DFT results

Mg3Ca (Pm-3m) by PET-OMAD-S (machine-learned potential) → cell volume V (Z = 1) 105.6 Å³
Ag<sub>4</sub>LaY (F-43m) by PBEsol → cell volume V (Z = 4) 513.6 Å³
Na<sub>4</sub>Cu<sub>2</sub>CrO<sub>6</sub> (Cm) by PBE+U → cell volume V 771.2 Å³, number of atoms in the cell 52
NaFe<sub>4</sub>Sb<sub>12</sub> skutterudite by PBEsol → cell volume V 747.1 Å³, number of atoms in the cell 34
molybdenum digermanide (MoGe<sub>2</sub>) (P6<sub>2</sub>22) by LAK → cell volume V (Z = 3) 139.3 Å³
Ba3Bi6GeSe13 (P21/m) by r2SCAN+rVV10 → cell volume V (46 atoms) 1351 Å³, volume per atom 29.37 Å³
Lu<sub>12</sub>Ta<sub>3</sub>TcO<sub>28</sub> (C2) by r2SCAN → cell volume V 1117 Å³, number of atoms in the cell 88
Nb4Mn3Fe (Pmmm) by PBEsol → cell volume V (8 atoms) 110.7 Å³, volume per atom 13.83 Å³
RbH (P63/mmc) by r2SCAN → cell volume V (4 atoms) 106.3 Å³
Ba3SiI2 (Fddd) by PET-OMAD-S (machine-learned potential) → cell volume V (96 atoms) 4039 Å³
Nb<sub>2</sub>WMo (F-43m) by r2SCAN → cell volume V 267.2 Å³, number of formula units Z 4
rock-salt aluminum nitride by MACE-MPA-0 (machine-learned potential) → cell volume V (8 atoms) 66.25 Å³
Ba<sub>2</sub>ZrPdO<sub>6</sub> (Fm-3m) by optB88-vdW → cell volume V 563.0 Å³, number of atoms in the cell 40
calcium metaplumbate (CaPbO<sub>3</sub>) (Pnma) by HSE06 → cell volume V 270.8 Å³, number of atoms in the cell 20
KAl(SO4)2 (P-3m1) by r2SCAN → cell volume V (12 atoms) 162.6 Å³
CuFeSb (R3m) by SevenNet-l3i5 (machine-learned potential) → cell volume V (hexagonal axes, 18 atoms) 298.1 Å³, volume per atom 16.56 Å³
HfTaW<sub>2</sub>Ge<sub>2</sub> (P4mm) by LAK → cell volume V (Z = 1) 103.3 Å³, volume per atom 17.22 Å³
BeZnGe2N4 (I-4) by PBEsol → cell volume V 163.7 Å³, number of formula units Z 2, volume per atom 10.23 Å³
Zn<sub>2</sub>BeTe<sub>3</sub> (Cmc2<sub>1</sub>) by HSE06 → cell volume V (24 atoms) 637.9 Å³, volume per atom 26.58 Å³
BaHgSe<sub>2</sub> (Pmc2<sub>1</sub>) by HSE06+D3 → cell volume V (16 atoms) 477.0 Å³, volume per atom 29.81 Å³
HfTiGaC (P-3m1) by PBEsol → cell volume V 117.5 Å³, number of atoms in the cell 8, volume per atom 14.69 Å³
MgPb<sub>3</sub>S<sub>4</sub> (R-3m) by vdW-DF2 → cell volume V (hexagonal axes) 638.6 Å³, number of formula units Z 3
RbAgYBr<sub>6</sub> (C2) by r2SCAN+rVV10 → cell volume V (Z = 2) 641.7 Å³
CaZn<sub>2</sub>Sb<sub>2</sub> (P-3m1) by PBEsol → cell volume V (5 atoms) 123.6 Å³